Compound	Space group	Case	Theory	Remark	Result	observed
wurtzite GaAs	P63mc	-	DFT-PBEsol	-	mean lattice thermal conductivity at 300 K 33.33 W/(m K); lattice thermal conductivity across the c axis at 300 K 33.31 W/(m K); lattice thermal conductivity along the c axis at 300 K 33.35 W/(m K); mean lattice thermal conductivity at 300 K with a single isotope of each element 33.91 W/(m K)	GaAs (F-43m): thermal conductivity 0.48 W/(cm K) (rounded guide value), thermal conductivity 46 W/(m K) (typical value); GaAs (phase not stated): thermal conductivity 45 W/(m K) (undoped, lattice thermal conductivity)
(100)-oriented Cr1 Fe2 Pd8 surface	C2/m	13.2 Å film	rMS-RPBEl	not the ground state	computed band gap 0.00 eV	-
Ag3 Ga2 Sn1	Cmcm	-	DFT-r2SCAN	-	electrons per atom (filled shells, Ag 4d) 9.7; band centre from the Fermi level (filled shells, Ag 4d) -5.30 eV; electrons per atom (filled shells, Ga 4s) 1.4; band centre from the Fermi level (filled shells, Ga 4s) -5.94 eV; electrons per atom (filled shells, Ga 4p) 2.2; band centre from the Fermi level (filled shells, Ga 4p) -3.36 eV	-
I-42d MgSiAs2(001) on C2/m AlNbO4(001)	-	-	r²SCAN+rVV10	-	work of separation 0.56 J/m²; shortest distance across 2.02 Å; interface dipole 0.29 eV	-
Hf1 Mo2 Nb6	C2/m	-	DFT-r2SCAN	-	interband ε2 (0.5 eV) 111; interband ε2 (0.75 eV) 66; interband ε2 (1 eV) 41; interband ε2 (1.25 eV) 31; interband ε2 (1.5 eV) 27; interband ε2 (2 eV) 23	-
V5Ru6Pt	Immm	-	DFT-r2SCAN	metallic, and in good metals electrons carry most of the heat	bulk over shear modulus 2.80; longitudinal sound speed 6.14 km/s; transverse sound speed 3.02 km/s; mean sound speed 3.39 km/s; Debye temperature 423 K; minimum lattice thermal conductivity 1.2 W/(m K)	-
Ba2 O5 Se1	Pnma	-	DFT-r2SCAN	-	bulk modulus 73 GPa	-
Ga1 Mn1 Ni1 Zn1	F4̄3m	-	DFT-r2SCAN	-	elastic constant (C11) 136 GPa; elastic constant (C12) 131 GPa; elastic constant (C44) 97.1 GPa	-
F7 Si1 Y1	P2₁/c	-	DFT-r2SCAN	-	electrons per atom (filled shells, Y 4d) 0.9; band centre from the valence band top (filled shells, Y 4d) -2.63 eV; electrons per atom (filled shells, Si 3p) 0.6; band centre from the valence band top (filled shells, Si 3p) -4.46 eV; electrons per atom (filled shells, F 2p) 5.6; band centre from the valence band top (filled shells, F 2p) -1.90 eV	-
Be2 Ta1	P6/mmm	-	DFT-r2SCAN	-	density 9.694 g/cm³; mean distance to the nearest neighbour 2.256 Å; lattice constant a 3.632 Å; lattice constant c 2.984 Å; mean distance from the Ta site to its 12 nearest neighbours 2.573 Å	Be2 Ta1 (Fd-3m): density 9.79 g/cm³ (powder, pycnometry)
tetragonal trinickel phosphide (101) on a trirutile-type magnesium tantalate (100) substrate	-	-	r²SCAN+rVV10	this method failed a lab check: work of separation	work of separation 0.942 J/m²	-
C14H24Ge2	C2/m	at 4 GPa	sX-LDA	-	computed band gap 4.79 eV	-
(100)-oriented Co1 Si2 Ta1 Zr1 surface	I4̄m2	5.7 Å film	DFT-PBEsol	-	net magnetic moment 0.00 μB per atom	-
Cu1 S4 Sr1 Ta1	P2₁/m	valence-band holes	r²SCAN with spin–orbit coupling	-	Seebeck coefficient at 600 K (doping 1e+18 per cm³) 748 μV/K; Seebeck coefficient at 600 K (doping 1e+19 per cm³) 550 μV/K; Seebeck coefficient at 600 K (doping 1e+20 per cm³) 354 μV/K; Seebeck coefficient at 600 K (doping 1e+21 per cm³) 172 μV/K	-
4H-ZnSe	P63mc	-	DFT-r2SCAN	-	strongest infrared line 205 cm-1; strongest infrared line's intensity 176 km/mol; total infrared intensity 340 km/mol; highest polar longitudinal frequency 249 cm-1	ZnSe (cubic, F-43m): zone-centre LO phonon 252 cm⁻¹ (bulk)
Ca2AlSbO6	P21/c	-	DFT-r2SCAN	-	electronic permittivity by r2SCAN 3.63	-
Ag1 C1 N1 O1	P2₁/m	Cr(Ag) center, 1 in 8	r²SCAN+rVV10	-	lattice constant a 3.265 Å; lattice constant b 6.089 Å; lattice constant c 5.631 Å; mean distance from the doped site to its 2 nearest neighbours 2.033 Å; change in volume per atom -0.259 %	-
Al6 Pd1 Si4 Y2	R3̄m	-	DFT-r2SCAN	-	reflectance (450 nm) 47 %; reflectance (550 nm) 53 %; reflectance (633 nm) 52 %; reflectance (650 nm) 52 %	-
ordered In₀.₂₅Ga₀.₇₅As	Pm	-	evGW0@r²SCAN	-	computed band gap 0.94 eV	In0.25Ga0.75As (alloy, F-43m): band gap 1.18 eV (film, strained on GaAs, optical measurement)
Al3 Mn1 Ni2	Cmmm	-	DFT-r2SCAN	-	bulk modulus 142 GPa	-
Hf2Si	I4/mcm	-3% uniaxial strain along [100]	PET-OMat-S (machine-learned potential)	-	energy relative to the unstrained cell 10.58 meV/atom; uniaxial stress, positive in tension -5.992 GPa	-
BaMnMoO6	P312	-	r²SCAN+U	-	other spins edge below the valence band top 0.17 eV; other spins edge above the conduction band bottom 0.47 eV	-
MnSiF₆·6H₂O	P3̄	-	r²SCAN+U+rVV10	-	mean Bader basin volume (Mn) 10.2 Å³; mean Bader basin volume (H) 1.8 Å³; mean Bader basin volume (Si) 2.3 Å³; mean Bader basin volume (O) 19.4 Å³; mean Bader basin volume (F) 14.7 Å³	-
bixbyite In₂O₃	-	Fᵢ-Mo(In) complex	DFT-HSE06	Mo_In–F_i(+2) is lower with its parts further apart; F_i can rearrange into a lower defect	binding energy (positive if they attract) (Mo_In(+3) + F_i(-1) → Mo_In–F_i(+2)) 1.18 eV	-
ZrPd12Al3	P4/mmm	-	DFT-r2SCAN	-	permittivity at 633 nm (ε1) 3.5; permittivity at 633 nm (ε2) 37	-
Ca2 F6 Sr1	P3̄1m	+0.8% biaxial strain in the (0001) plane	HISS	-	lowest optical phonon at the zone centre (negative if imaginary) 80.70 cm⁻¹	-
Eu1 I6 Sn2	R3̄m	-	r²SCAN+rVV10	-	net magnetic moment 0.78 μB per atom	-
Ge1 O6 Sn2	P2₁/c	-	r²SCAN+rVV10	-	formation energy -1.91 eV per atom	-
Cd2ZnTe3	Cc	F on Te's site, site 4a at 0.14 0.08 0.38, in the growth that favours it most	r²SCAN+rVV10 with HSE06 band edges	-	formation energy with Fermi level in mid gap 1.57 eV	-
In1 Sb1 Te3	R3m	-	DFT-HSE06	-	computed least direct gap 0.87 eV; computed band gap with spin-orbit coupling 0.14 eV	-
Ag2 Ba8 Ga1	Cm	-	DFT-r2SCAN	-	volume 49.9 Å³ per atom	-
gamma''-NbNi3	I4/mmm	+1% uniaxial strain along [001]	DFT-HSE06	without LO-TO splitting	highest zone-center phonon frequency 254 cm⁻¹	-